Task: estimate the r²SCAN result for Sc6As5Te (C2/m).
Answer: ΔHf -1.57 eV per atom

Task: estimate the r²SCAN+rVV10 result for Cd4TeSeS2 (I-42m).
Answer: ΔHf -0.68 eV per atom